We ran GGA-PBEsol on Co2Ni5Pd in Pm and found that its unit-cell volume is 87.88 Å³ and its number of atoms in the cell is 8.
We ran MACE-MPA-0 (machine-learned potential) on erbium orthoniobate in I4̄m2 and found that its unit-cell volume is 180.1 Å³ and its number of formula units Z is 2.
We ran PET-MAD-S 1.6 (machine-learned potential) on indium(II) sulfide in Pnnm and found that its volume of the conventional unit cell is 197.9 Å³, its number of formula units Z is 4 and its volume per atom is 24.74 Å³.
When CuNiY in Pmma is calculated with r²SCAN, the unit cell volume (6 atoms) is 106.1 Å³.
We ran r2SCAN+rVV10 on NiIrMnTa in Pmmm and found that its unit cell volume is 54.39 Å³ and its number of atoms in the cell is 4.
When SrCF in C2/m is calculated with WC, the cell volume V (Z = 4) is 206.8 Å³.
We ran HSE on zinc silicon diphosphide in Pna2₁ and found that its cell volume (16 atoms) is 305.3 Å³ and its volume per atom is 19.08 Å³.
When Mg3V2O8 in R-3m is calculated with HSE, the unit cell volume (hexagonal axes, 39 atoms) is 426.8 Å³.
We ran r²SCAN on TaFeNi2 in P4/mmm and found that its volume of the conventional unit cell (4 atoms) is 48.43 Å³.
We ran CHGNet 0.3.0 (machine-learned potential) on IrNi₃Ge₂Si₂ in I4mm and found that its cell volume is 210.3 Å³, its number of formula units Z is 2 and its volume per atom is 13.14 Å³.
When AlCa₂Si₃ in Imm2 is calculated with r²SCAN, the unit cell volume is 252.6 Å³ and the number of formula units Z is 2.
We ran PET-OMat-S (machine-learned potential) on NiCu₇ in Fm3̄m and found that its volume of the conventional unit cell (Z = 4) is 372.0 Å³.